Task: estimate the PBEsol result for Sc8Se7S5 [C2].
Answer: density 4.042 g/cm³, mean distance to the nearest neighbour 2.586 Å, lattice constant a 10.40 Å, lattice constant b 7.555 Å, lattice constant c 12.33 Å and β of the conventional cell 114.6 °

Q: What does r2SCAN give for InTaO [No. 99]?
A: The density is 9.94 g/cm³, the cohesive energy is 5.81 eV/atom and the states at Fermi level is 0.33 per eV per atom.

Task: estimate the r2SCAN result for LaPt₈ [No. 139].
Answer: density 18.64 g/cm³, energy above competing phases 249 meV/atom, cohesive energy 5.79 eV/atom and states at Fermi level 1.04 per eV per atom

Task: estimate the r²SCAN+rVV10 result for LaBiPdS₅ [No. 4].
Answer: density 5.87 g/cm³, energy above competing phases 65 meV/atom and cohesive energy 4.34 eV/atom

Q: What does r2SCAN give for Fe₈₂P₁₃Zr₅ glass (remark: a learned potential made the glass)?
A: The density is 7.21 g/cm³.

Q: What does r2SCAN give for Mn₃Si [No. 194]?
A: The density is 6.36 g/cm³, the energy above competing phases is 76 meV/atom, the cohesive energy is 3.80 eV/atom and the states at Fermi level is 0.49 per eV per atom.
Experiment gives Mn3Si (cubic, Fm-3m) a density of 6.6 g/cm³ (theoretical density).

Q: What does r²SCAN+rVV10 give for BaLaPdPt [No. 59]?
A: The density is 8.85 g/cm³, the cohesive energy is 5.11 eV/atom and the states at Fermi level is 0.656 per eV per atom.

Q: What does r2SCAN give for Cr₂Co₂Rh₂Ga₇ [No. 166]?
A: The density is 8.54 g/cm³, the energy above competing phases is 14 meV/atom, the cohesive energy is 3.97 eV/atom and the states at Fermi level is 0.30 per eV per atom.

Task: estimate the r²SCAN+rVV10 result for amorphous ZrO₂–HfO₂–Lu₂O₃–TiO₂ (54.3 mol% ZrO₂, 30.9 mol% HfO₂, 6.4 mol% Lu₂O₃, 8.5 mol% TiO₂) (remark: a learned potential made the glass).
Answer: density 6.98 g/cm³

Task: estimate the r²SCAN+rVV10 result for amorphous Se₇₅Ge₁₆S₉ (remark: a learned potential made the glass).
Answer: density 3.964 g/cm³, Young's modulus 11.522 GPa, mean coordination 2.327, mean bond length 2.349 Å and formation energy -0.057 eV/atom

Task: estimate the r²SCAN+rVV10 result for amorphous Te₆₄Ge₂₁In₁₅ (remark: a learned potential made the glass).
Answer: density 5.65 g/cm³

Task: estimate the r2SCAN result for CoPd₆Te [No. 225].
Answer: density 11.08 g/cm³, energy above competing phases 91 meV/atom, cohesive energy 4.02 eV/atom and states at Fermi level 0.59 per eV per atom